First-principles data

Task: estimate the DFT (r2SCAN) result for Rb2HfTeO6 (space group Fm-3m).
Answer: unit cell volume (40 atoms) 532.8 Å³ and volume per atom 13.32 Å³

Q: What does DFT (r2SCAN) give for CdZn3Se2Te2 (space group Cm)?
A: The unit cell volume (16 atoms) is 434.2 Å³.

Q: What does DFT-PBE give for BaFeSi (space group P21/c, monoclinic)?
A: The unit cell volume is 306.5 Å³ and the number of formula units Z is 4.

Task: estimate the DFT-PBE result for LiTlO2 (space group I41/amd, tetragonal).
Answer: unit cell volume (16 atoms) 199.7 Å³

Task: estimate the MACE-MPA-0 (machine-learned potential) result for CaScAs (space group P4/nmm, tetragonal).
Answer: unit cell volume (Z = 2) 141.2 Å³

Task: estimate the DFT (r2SCAN) result for tetragonal As2O5.
Answer: unit cell volume (28 atoms) 343.6 Å³ and volume per atom 12.27 Å³

Q: What does DFT (r2SCAN) give for In2CrAsTe3 (space group R3m)?
A: The unit cell volume (hexagonal axes) is 644.5 Å³ and the number of formula units Z is 3.

Task: estimate the DFT (r2SCAN) result for Mg3(BO3)(OH)2F (space group Pm, monoclinic).
Answer: unit cell volume (Z = 2) 216.2 Å³

Q: What does PET-MAD-S 1.6 (machine-learned potential) give for Pt4Cd2InGa (space group P4/mmm, tetragonal)?
A: The unit cell volume is 266.2 Å³ and the number of formula units Z is 2.

Task: estimate the DFT (r2SCAN) result for K3B6O10Br (space group R3m, rhombohedral).
Answer: unit cell volume (hexagonal axes, 60 atoms) 787.2 Å³

Task: estimate the r2SCAN+rVV10 result for NdScSi (space group I4/mmm, tetragonal).
Answer: unit cell volume (Z = 4) 291.1 Å³

Q: What does r2SCAN+rVV10 give for AgFeMo2O8 (space group C2/c, monoclinic)?
A: The unit cell volume is 680.6 Å³ and the number of formula units Z is 4.

Task: estimate the PET-OMat-S (machine-learned potential) result for NaGaO2 (space group R-3m, rhombohedral).
Answer: unit cell volume (hexagonal axes, Z = 3) 128.7 Å³

Q: What does DFT-PBEsol give for ilmenite-type AgSbO3?
A: The unit cell volume (hexagonal axes, Z = 6) is 409.4 Å³.

Q: What does r2SCAN+SOC give for MgLaCuZn (space group Imm2, orthorhombic)?
A: The unit cell volume is 168.6 Å³ and the number of atoms in the cell is 8.

Task: estimate the DFT (r2SCAN) result for LiK2BiF6 (space group R-3, rhombohedral).
Answer: unit cell volume (hexagonal axes) 463.5 Å³ and number of atoms in the cell 30